DFT results

| formula | symmetry | case | functional | remark | result |
|---|---|---|---|---|---|
| InCl<sub>2</sub>F | Immm, #71 | wavelength: 193, thickness: 2000, diameter: 80, bias: 5, gap: HSE06, bands: semilocal | a photodiode's simulation (drift-diffusion, with HSE06's gap and AMSET on r2SCAN's bands) | - | photodiode bandwidth 2.12 GHz; quantum efficiency at 193 nm 100 %; bandwidth-efficiency product 2.12 GHz; saturation current density 119.5 A/cm² |
| Rh<sub>2</sub>Sn<sub>3</sub>S<sub>3</sub> | R-3, #148 | wavelength: 980, thickness: 1500, diameter: 20, bias: 2, gap: HSE06, bands: hse06 | a photodiode's simulation (drift-diffusion, with HSE06's gap and carriers and r2SCAN+rVV10's spectrum) | - | photodiode bandwidth 7.74 GHz; quantum efficiency at 980 nm 94 %; bandwidth-efficiency product 7.31 GHz; saturation current density 1399.5 A/cm² |
| MgSiAs<sub>2</sub> (magnesium silicon arsenide) | C222, #21 | wavelength: 850, thickness: 600, diameter: 5, bias: 1.2, gap: HSE06, bands: hse06, shift: -0.3 | a photodiode's simulation (drift-diffusion from r2SCAN and HSE06, with an input set by hand) | with an input set by hand | photodiode bandwidth 64.73 GHz; quantum efficiency at 850 nm 27 %; bandwidth-efficiency product 17.69 GHz; saturation current density 23170.4 A/cm² |
| ZnIn2S4 | P2/m | - | a photodiode's simulation (drift-diffusion, with HSE06's gap and AMSET on r2SCAN's bands) | - | photodiode bandwidth 7.32 GHz; bandwidth-efficiency product 7.32 GHz; saturation current density 425.9 A/cm²; quantum efficiency at 355 nm 100 % |